compound; symmetry; functional; remark; result
Co6Ni2AgAl6; #69; PBEsol; another spin order may be lower; net magnetic moment 6.91 μB per formula unit
Be2HfZrTe2; #11; r2SCAN+rVV10; -; total magnetic moment per formula unit 0.00 μB
Y5Ir2O12; #12; r2SCAN; -; net moment 0.00 μB/formula unit
ZnFe2GeO6; #146; r2SCAN+U; -; net magnetic moment 0.00 μB per formula unit